zinc-blende gallium mononitride (space group F-43m, No. 216) by PET-OMAD-S+D3(BJ) (machine-learned potential) -> unit cell volume 89.49 Å³, number of formula units Z 4, volume per atom 11.19 Å³
Sc2InN3 (space group P3m1) by GGA-PBEsol -> conventional cell volume (6 atoms) 87.80 Å³
In (space group R-3m) by GGA-PBEsol -> conventional cell volume (hexagonal axes) 1138 Å³, number of atoms in the cell 36
Fe3Co2Ni (space group P4/mmm) by AM05 -> conventional cell volume (6 atoms) 65.61 Å³
O6RhRu2 (space group P321, No. 150) by r²SCAN -> unit cell volume (27 atoms) 278.1 Å³
BiHf2KO6 (space group I-42m, No. 121) by MACE-MPA-0 (machine-learned potential) -> conventional cell volume 275.5 Å³, number of atoms in the cell 20
aluminium nitride (space group P42/mnm, No. 136) by MEAM (force field) (remark: doubtful: it relaxed to a cell whose proportions differ from the given one's by over 8%) -> unit-cell volume (8 atoms) 86.66 Å³, volume per atom 10.83 Å³
CsTe4 (space group P21/c) by r²SCAN -> unit cell volume (Z = 4) 850.2 Å³, volume per atom 42.51 Å³
AuCd (space group R-3m, No. 166) by r²SCAN -> cell volume V (hexagonal axes, 6 atoms) 113.8 Å³
CaGeN (space group P4/nmm, No. 129) by r2SCAN+rVV10 -> unit cell volume 94.14 Å³, number of formula units Z 2
Ag2C2MgO6 (space group P-3, No. 147) by rev-vdW-DF2 -> volume of the unit cell (11 atoms) 132.3 Å³
Cd2Hg2MgTe5 (space group I-4m2, No. 119) by vdW-DF3-opt2 -> conventional cell volume (20 atoms) 701.3 Å³